Calculated properties

formula  space group  method  result
GeSi2  P3m1  r2SCAN meta-GGA  cell volume V (12 atoms) 250.9 Å³
HfZr2TiN4  Cccm  BLYP  cell volume V 380.9 Å³; number of formula units Z 4
Ti4Mn3Rh  P4/mmm  PET-OMat-S (machine-learned potential)  cell volume V (8 atoms) 109.2 Å³
TiTaSi4  Amm2  PET-OMat-S (machine-learned potential)  cell volume V 176.2 Å³; number of atoms in the cell 12; volume per atom 14.69 Å³